We ran optPBE-vdW on Ag8SbP2 [C2/m, No. 12] and found that its unit cell volume is 431.7 Å³ and its number of formula units Z is 2.

When rock-salt SnS is calculated with PET-MAD-S 1.6 (machine-learned potential), the volume of the conventional unit cell (8 atoms) is 197.9 Å³ and the volume per atom is 24.74 Å³.

When imiterite (Ag2HgS2) [P21/c, No. 14] is calculated with PET-MAD-S 1.6+D3(BJ) (machine-learned potential), the unit cell volume is 202.1 Å³ and the number of atoms in the cell is 10.

When NaSnSe2 [R-3m] is calculated with r2SCAN+rVV10, the cell volume (hexagonal axes) is 295.0 Å³ and the number of atoms in the cell is 12.

When TaNi5 [C2/m, No. 12] is calculated with PBEsol, the unit-cell volume is 136.7 Å³, the number of formula units Z is 2 and the volume per atom is 11.39 Å³.

We ran PET-OMat-S+D3(BJ) (machine-learned potential) on Sc5Ga2N7 [R-3m] and found that its cell volume V (hexagonal axes, Z = 3) is 451.5 Å³.

We ran r2SCAN+SOC on Ti3P [Pm-3n, No. 223] and found that its cell volume V (Z = 2) is 117.9 Å³.

We ran PBEsol on ordered Si0.5Ge0.5O2 [P21/c, No. 14] and found that its unit cell volume (12 atoms) is 103.4 Å³.